compound, space group, functional, result
C15H14BrN3O4, #4, r2SCAN+rVV10, H–Br nearest-neighbor distance 2.24 angstrom
ZrNi9Sn2, #123, r2SCAN, dNN(Ni–Ni) 2.59 angstrom; Ni–Sn nearest-neighbor distance 2.61 angstrom; Zr–Ni nearest-neighbor distance 2.62 angstrom
Sc4Hf3ZrN8, #166, r2SCAN, Hf–N nearest-neighbor distance 2.24 angstrom; Sc–N nearest-neighbor distance 2.25 angstrom; Zr–N nearest-neighbor distance 2.26 angstrom
BaTc2F11, #140, r2SCAN, Tc–F nearest-neighbor distance 1.82 angstrom; Ba–F nearest-neighbor distance 2.69 angstrom
Zn2MnCl6, #15, r2SCAN+U+rVV10, Zn–Cl nearest-neighbor distance 2.24 angstrom; Mn–Cl nearest-neighbor distance 2.44 angstrom
GdNiSn, Pnma, r2SCAN, Ni–Sn nearest-neighbor distance 2.60 angstrom; Gd–Ni nearest-neighbor distance 3.01 angstrom
Sr2Ag3AuSb4, #115, r2SCAN+rVV10, Ag–Sb nearest-neighbor distance 2.66 angstrom; Au–Sb nearest-neighbor distance 2.81 angstrom; Sr–Sb nearest-neighbor distance 3.51 angstrom
BaCaLa2In4, #166, r2SCAN, La–In nearest-neighbor distance 3.34 angstrom; Ca–In nearest-neighbor distance 3.35 angstrom; Ba–In nearest-neighbor distance 3.52 angstrom
Sc5CP2, #55, r2SCAN, Sc–C nearest-neighbor distance 2.22 angstrom; Sc–P nearest-neighbor distance 2.64 angstrom
V5Cr4Co, P4/mmm, r2SCAN, V–Cr nearest-neighbor distance 2.51 angstrom; V–Co nearest-neighbor distance 2.52 angstrom
SnReF6, #225, r2SCAN, Re–F nearest-neighbor distance 1.96 angstrom; Sn–F nearest-neighbor distance 2.38 angstrom
BaNbF7, #11, r2SCAN, Nb–F nearest-neighbor distance 1.91 angstrom; Ba–F nearest-neighbor distance 2.67 angstrom
CaBe2As2, #164, r2SCAN, Be–As nearest-neighbor distance 2.33 angstrom; Ca–As nearest-neighbor distance 2.94 angstrom
Ta2Ni9Al, #123, r2SCAN, Ni–Al nearest-neighbor distance 2.51 angstrom; dNN(Ni–Ni) 2.51 angstrom; Ta–Ni nearest-neighbor distance 2.52 angstrom
CsK2Np3S8, #7, r2SCAN+rVV10, Np–S nearest-neighbor distance 2.58 angstrom; K–S nearest-neighbor distance 3.04 angstrom; Cs–S nearest-neighbor distance 3.20 angstrom
Na2H4Te2O7, #2, r2SCAN, H–O nearest-neighbor distance 0.98 angstrom; Te–O nearest-neighbor distance 1.85 angstrom; Na–O nearest-neighbor distance 2.33 angstrom
VMoB3, #63, r2SCAN, dNN(B–B) 1.72 angstrom; Mo–B nearest-neighbor distance 2.27 angstrom; V–B nearest-neighbor distance 2.31 angstrom
Sc4AlSnN2, #187, r2SCAN, Sc–N nearest-neighbor distance 2.21 angstrom; Sc–Al nearest-neighbor distance 3.03 angstrom; Sc–Sn nearest-neighbor distance 3.08 angstrom
Mg5SnBr12, C2/m, r2SCAN+rVV10, Mg–Br nearest-neighbor distance 2.67 angstrom; Sn–Br nearest-neighbor distance 2.94 angstrom
LaIr3Pt2, P6/mmm, r2SCAN, Ir–Pt nearest-neighbor distance 2.67 angstrom; La–Pt nearest-neighbor distance 3.10 angstrom
IrCuSn4, I41/amd, r2SCAN, Cu–Sn nearest-neighbor distance 2.76 angstrom; Ir–Sn nearest-neighbor distance 2.77 angstrom
Ge2TeSe, R-3m, r2SCAN, Ge–Se nearest-neighbor distance 2.84 angstrom; Ge–Te nearest-neighbor distance 2.96 angstrom
K2Cr3Cl2F6, #14, r2SCAN+U, Cr–F nearest-neighbor distance 1.98 angstrom; K–F nearest-neighbor distance 2.58 angstrom; Cr–Cl nearest-neighbor distance 2.83 angstrom
La6AuS5, #12, r2SCAN+rVV10, La–S nearest-neighbor distance 2.89 angstrom; La–Au nearest-neighbor distance 3.03 angstrom